DFT results

r2SCAN meta-GGA run on AgZnCr4Se8 (F-43m) finished: vibrational entropy (50 K) = 49 J/(mol K), vibrational entropy (100 K) = 160 J/(mol K), vibrational entropy (200 K) = 347 J/(mol K), vibrational entropy (298 K) = 475 J/(mol K), vibrational entropy (600 K) = 711 J/(mol K), vibrational entropy (1000 K) = 888 J/(mol K)
r2SCAN meta-GGA run on Ti5MnCo4 (P4/mmm) finished: energy above hull = 0.0 meV/atom, cohesive energy = 4.92 eV/atom, states at Fermi level = 0.49 per eV per atom, unenhanced Sommerfeld coefficient = 11.6 mJ/(mol K²), density = 6.66 g/cm³
r²SCAN+rVV10 run on Ca2Sc3Bi4 (P21/c) finished: energy above hull = 0.0 meV/atom, cohesive energy = 3.95 eV/atom, states at Fermi level = 0.41 per eV per atom, unenhanced Sommerfeld coefficient = 8.64 mJ/(mol K²), density = 7.07 g/cm³, formation energy with spin-orbit coupling = -0.894 eV/atom
PBEsol+DMFT run on GdCuO3 (R-3c) finished: electronic heat capacity coefficient γ = 4.005 mJ/(mol K²)